Computed values

monoclinic MgMoO<sub>4</sub> (C2/c, monoclinic) was studied in rVV10, where its mean distance from the Mg site to its 4 nearest neighbours equals 2.068 Å.